1. orthorhombic PbSc2MgO6 in #44: GGA-PBEsol cell volume V (Z = 2) 242.6 Å³, volume per atom 12.13 Å³
2. tetragonal Sn2PbSrO6 in #123: MACE-MPA-0 (machine-learned potential) cell volume (10 atoms) 138.9 Å³, volume per atom 13.89 Å³